Simulation summary

* lithium borofluoride in I4_1/amd, #141: a learned potential, harmonic, on a structure that the potential relaxed and DFT didn't lowest Γ-point optical phonon frequency from a machine-learned potential (negative if imaginary) 59 cm^-1, highest Γ-point phonon frequency without LO-TO splitting (machine-learning potential) 1125 cm^-1, minimum phonon frequency over cell-doubling q-points with a machine-learned interatomic potential (negative values denote imaginary frequencies) 31 cm^-1, wavenumber of the largest imaginary mode from a machine-learned force field (written as negative, 0 if absent) 0 cm^-1, maximum phonon frequency (machine-learning potential) 1241 cm^-1, average vibrational frequency calculated with a machine-learned force field 432 cm^-1
* ScAg2Ga in Fm-3m, #225: PET-OMAD, harmonic, on a structure that the potential relaxed and DFT didn't lowest Γ-point optical phonon frequency from a machine-learned potential (negative if imaginary) 100 cm^-1, highest Γ-point phonon frequency without LO-TO splitting (machine-learning potential) 215 cm^-1, minimum phonon frequency over cell-doubling q-points with a machine-learned interatomic potential (negative values denote imaginary frequencies) -31 cm^-1, wavenumber of the largest imaginary mode from a machine-learned force field (written as negative, 0 if absent) -31 cm^-1, maximum phonon frequency (machine-learning potential) 230 cm^-1